Calculated properties

NbSe2S in P21/m | r2SCAN+rVV10 | Fermi-level density of states 0.29 per eV per atom
cubic CaPd₄Sn₁₂ in Im3̄ | r²SCAN | Fermi-level density of states 0.45 per eV per atom